Calculated properties

HSE06+D3 gives Mo13PdS26 (R3, no. 146) a volume of the unit cell (hexagonal axes) of 2063 Å³ and a number of formula units Z of 3.

PET-OMat-S (machine-learned potential) predicts that Ni7Pt5Fe2Mn2 (P2, no. 3) has a volume of the unit cell (Z = 1) of 205.6 Å³.

PET-OMAD-S (machine-learned potential) predicts that AgCs3Br4 (Pm-3m, no. 221) has a volume of the unit cell (Z = 1) of 327.8 Å³.

r2SCAN+rVV10 predicts that Ti2GeO2 (I-4m2, no. 119) has a volume of the unit cell of 159.0 Å³ and a number of formula units Z of 2.

r²SCAN gives Hf2TiGa2 (P4/mbm) a volume of the unit cell (Z = 2) of 184.1 Å³ and a volume per atom of 18.41 Å³.

r²SCAN gives ordered Hf0.5Ti0.5O2 (P21/m, no. 11) a volume of the unit cell (12 atoms) of 127.9 Å³.

r²SCAN predicts that Ir5Ge3 (I4/mcm) has a volume of the unit cell of 480.0 Å³ and a number of atoms in the cell of 32.

GGA-PBEsol predicts that MoVN2 (P-3m1, no. 164) has a volume of the unit cell of 36.49 Å³ and a number of formula units Z of 1.

MACE-MPA-0 (machine-learned potential) gives Ba4TeSI2 (P-1, no. 2) a volume of the unit cell (16 atoms) of 649.8 Å³.

GGA-PBE gives fcc Ir (Fm-3m, no. 225) a volume of the unit cell of 57.89 Å³ and a number of atoms in the cell of 4.

PET-OMat-S (machine-learned potential) predicts that Pd8Cu (I4/mmm) has a volume of the unit cell of 269.2 Å³ and a number of formula units Z of 2.

GGA-PBEsol predicts that rocksalt NaI has a volume of the unit cell (8 atoms) of 263.1 Å³ and a volume per atom of 32.89 Å³.

r²SCAN gives GaZn2AgSe4 (I-42m, no. 121) a volume of the unit cell (Z = 2) of 380.2 Å³ and a volume per atom of 23.76 Å³.

r²SCAN gives Ni2Ta (Fd-3m, no. 227) a volume of the unit cell of 302.6 Å³ and a number of formula units Z of 8.

r²SCAN predicts that SnBaF4 (Cmcm, no. 63) has a volume of the unit cell of 499.7 Å³ and a number of atoms in the cell of 24.

r²SCAN predicts that WSiC2 (R3m, no. 160) has a volume of the unit cell (hexagonal axes, Z = 3) of 139.7 Å³.

PET-OMAD-S (machine-learned potential) gives CsNaI2 (P4/mmm) a volume of the unit cell (4 atoms) of 187.9 Å³.

r²SCAN gives Ta4Zr3Ba8O24 (P-3m1, no. 164) a volume of the unit cell of 568.2 Å³, a number of formula units Z of 1 and a volume per atom of 14.57 Å³.

r2SCAN+D3(BJ) gives PtHf2Se3Te3 (Cm, no. 8) a volume of the unit cell of 482.8 Å³, a number of formula units Z of 2 and a volume per atom of 26.82 Å³.

PBEsol+D3(BJ) predicts that La2Na2AsCl5 (I4/mmm, no. 139) has a volume of the unit cell of 591.0 Å³ and a number of atoms in the cell of 20.

r2SCAN+rVV10 gives PtTe4 (P2/m) a volume of the unit cell of 140.4 Å³, a number of atoms in the cell of 5 and a volume per atom of 28.08 Å³.

HISS predicts that fergusonite LuNbO4 (C2/c) has a volume of the unit cell of 281.7 Å³, a number of atoms in the cell of 24 and a volume per atom of 11.74 Å³.

PET-OMat-S (machine-learned potential) predicts that Ti2NbZrSi4 (Cmmm, no. 65) has a volume of the unit cell of 255.8 Å³ and a number of atoms in the cell of 16.

HSE predicts that PtPd3Mn4 (P4/mmm, no. 123) (remark: not the ground state) has a volume of the unit cell (Z = 1) of 123.9 Å³.

HSE predicts that PtRuW2 (Pmmm, no. 47) has a volume of the unit cell (Z = 1) of 59.29 Å³ and a volume per atom of 14.82 Å³.

r²SCAN predicts that Pd5Ba12O2 (C2/m, no. 12) has a volume of the unit cell (Z = 2) of 1393 Å³.

MACE-MPA-0 (machine-learned potential) gives RbBiO2 (R-3m) a volume of the unit cell (hexagonal axes, 12 atoms) of 231.6 Å³.

PET-OMAD-S (machine-learned potential) gives SnAuAg (R-3m, no. 166) a volume of the unit cell (hexagonal axes, 18 atoms) of 378.2 Å³.

GGA-PBEsol gives ScBa2AsO6 (Fm-3m, no. 225) a volume of the unit cell of 505.6 Å³, a number of formula units Z of 4 and a volume per atom of 12.64 Å³.

GFN1-xTB (tight binding) predicts that Al5P4As (Imm2, no. 44) has a volume of the unit cell of 429.1 Å³ and a number of formula units Z of 2.

GGA-PBEsol gives Ru3LaB2 (P6/mmm, no. 191) a volume of the unit cell of 79.74 Å³, a number of formula units Z of 1 and a volume per atom of 13.29 Å³.

MACE-MPA-0 (machine-learned potential) predicts that TiZr2HfO8 (R-3m, no. 166) has a volume of the unit cell (hexagonal axes) of 388.8 Å³, a number of formula units Z of 3 and a volume per atom of 10.80 Å³.